compound & space group & case & method & remark & result \\
\hline
Sc$_{3}$GaO & Pmmm & - & DFT-r2SCAN & - & density of states N(E) averaged over approximately E$_{F}$ ± 0.2 eV 0.500 states/eV per atom; Drude plasma energy ħω_p averaged over directions 3.337 eV; direction-averaged ρλ 17.96 10⁻¹⁶ Ω m² \\
NbTiWSi$_{6}$ & P2 & - & optB88-vdW & - & density of states N(E) averaged over approximately E$_{F}$ ± 0.2 eV 0.345 states/eV per atom \\
Sr$_{2}$K$_{2}$NiO$_{2}$Se$_{2}$ & I4/mmm & - & DFT-r2SCAN & - & density of states N(E) averaged over approximately E$_{F}$ ± 0.2 eV 0.100 states/eV per atom; DOS spin polarization near E$_{F}$ -61.27 %; maximum site-projected spin moment 1.650 μ_B \\
L12 TaRh$_{3}$ & - & uniaxial ε_[110] = -3.6%, ε$_{⊥}$ = 0 & DFT-r2SCAN & - & density of states N(E) averaged over approximately E$_{F}$ ± 0.2 eV 0.466 states/eV per atom; Fermi-surface average of v$_{F}$ 5.825 10⁵ m/s; strain energy per atom 34.90 meV atom⁻¹; tension-positive uniaxial stress -22.85 GPa \\
Ta$_{2}$Zr$_{2}$Ru & I4/mmm & - & DFT-PBEsol & - & density of states N(E) averaged over approximately E$_{F}$ ± 0.2 eV 1.017 states/eV per atom; arithmetic mean of the Voigt and Reuss shear moduli 42.65 GPa; aggregate Young's modulus Y (VRH) 115.1 GPa; c$_{11}$ 261.2 GPa; c$_{12}$ 119.0 GPa; c$_{13}$ 130.9 GPa \\
h-TiAl$_{2}$ & - & [100]–[001] shear strain: +6.75% & DFT (LDA) & - & density of states N(E) averaged over approximately E$_{F}$ ± 0.2 eV 0.434 states/eV per atom; strain energy per atom 23.06 meV atom⁻¹; shear stress τ 7.280 GPa \\
ZrMoGe$_{2}$Sb$_{2}$ & P4mm & - & DFT-PBEsol & - & density of states N(E) averaged over approximately E$_{F}$ ± 0.2 eV 0.393 states/eV per atom; arithmetic mean of the Voigt and Reuss shear moduli 81.58 GPa; aggregate Young's modulus Y (VRH) 201.4 GPa; c$_{11}$ 199.7 GPa; c$_{12}$ 93.32 GPa; c$_{13}$ 75.83 GPa \\
TiRhNiCu & Pmmm & in the unit cell of HfRhNiCu & DFT-r2SCAN & - & density of states N(E) averaged over approximately E$_{F}$ ± 0.2 eV 0.369 states/eV per atom; Fermi-surface average of v$_{F}$ 2.463 10⁵ m/s; maximum site-projected spin moment 0.000 μ_B \\
SbBN$_{2}$ & P2$_{1}$/m & - & DFT (LDA) & doubtful & density of states N(E) averaged over approximately E$_{F}$ ± 0.2 eV 0.103 states/eV per atom \\
WAl$_{5}$ & R32 & ε$_{biax}$ = +2% in the (10-10) plane, all other strains zero & LDA+SOC & - & density of states N(E) averaged over approximately E$_{F}$ ± 0.2 eV 0.272 states/eV per atom; strain energy per atom 12.30 meV atom⁻¹; average in-plane normal stress (+ tensile, − compressive) 6.362 GPa \\
TaTi$_{3}$C$_{2}$Si$_{2}$ & Pmm2 & - & optB86b-vdW & - & density of states N(E) averaged over approximately E$_{F}$ ± 0.2 eV 0.594 states/eV per atom \\
VSi$_{4}$ & Im-3m & - & DFT-PBEsol & - & density of states N(E) averaged over approximately E$_{F}$ ± 0.2 eV 0.543 states/eV per atom; arithmetic mean of the Voigt and Reuss shear moduli 70.91 GPa; aggregate Young's modulus Y (VRH) 178.3 GPa; c$_{11}$ 162.7 GPa; c$_{12}$ 102.6 GPa; c$_{44}$ 124.5 GPa \\
MnNi6In & P4/mmm & - & DFT-r2SCAN & - & density of states N(E) averaged over approximately E$_{F}$ ± 0.2 eV 0.575 states/eV per atom; DOS spin polarization near E$_{F}$ -30.61 %; maximum site-projected spin moment 3.614 μ_B \\
Sc$_{3}$Ag$_{2}$Ga$_{4}$ & C2/m & (110) surface plane, 11.8 Å slab & DFT-PBEsol & - & density of states N(E) averaged over approximately E$_{F}$ ± 0.2 eV 0.593 states/eV per atom \\
Ni$_{5}$Al$_{3}$ & Pbam & (100) surface plane, 7.4 Å slab & r²SCAN-L & - & density of states N(E) averaged over approximately E$_{F}$ ± 0.2 eV 0.589 states/eV per atom \\
CaLaZn & I4mm & (100) surface plane, 9.0 Å slab & DFT-r2SCAN & - & density of states N(E) averaged over approximately E$_{F}$ ± 0.2 eV 1.117 states/eV per atom \\
BaCaMg & I4mm & (110) biaxial strain, ε = -1% & r²SCAN+D3(BJ)-ATM & - & density of states N(E) averaged over approximately E$_{F}$ ± 0.2 eV 1.026 states/eV per atom; Fermi-surface average of v$_{F}$ 3.453 10⁵ m/s; strain energy per atom 0.982 meV atom⁻¹; average in-plane normal stress (+ tensile, − compressive) -0.436 GPa \\
Hf$_{2}$TiSe$_{3}$Te$_{3}$ & P3m1 & - & r²SCAN+D3(BJ) & doubtful: the average over energy may be far from the value at the Fermi level itself, and can even change the other way & density of states N(E) averaged over approximately E$_{F}$ ± 0.2 eV 0.212 states/eV per atom \\
IrPdCuGa & F-43m & pressurized to 2.5 GPa & DFT (LDA) & - & density of states N(E) averaged over approximately E$_{F}$ ± 0.2 eV 0.335 states/eV per atom; Fermi-surface average of v$_{F}$ 5.838 10⁵ m/s \\
Hf$_{2}$TiTe$_{6}$ & R-3 & - & r²SCAN+D3(BJ) & - & density of states N(E) averaged over approximately E$_{F}$ ± 0.2 eV 0.327 states/eV per atom \\
Pt$_{2}$Si & P-62m & - & LAK & - & density of states N(E) averaged over approximately E$_{F}$ ± 0.2 eV 0.197 states/eV per atom \\
Fe5Rh & - & (100) film, about 13 Å thick, with Ni for the outermost Fe & DFT-PBEsol & - & density of states N(E) averaged over approximately E$_{F}$ ± 0.2 eV 1.146 states/eV per atom; DOS spin polarization near E$_{F}$ -23.56 %; maximum site-projected spin moment 2.700 μ_B \\
NiCuTe & F-43m & -3% biaxial strain in the (001) plane & HISS+SOC & - & density of states N(E) averaged over approximately E$_{F}$ ± 0.2 eV 0.351 states/eV per atom; Fermi-surface average of v$_{F}$ 8.107 10⁵ m/s; strain energy per atom 7.051 meV atom⁻¹; average in-plane normal stress (+ tensile, − compressive) -2.380 GPa \\
ZrCuGe & P4/nmm & - & optB88-vdW & - & density of states N(E) averaged over approximately E$_{F}$ ± 0.2 eV 0.399 states/eV per atom \\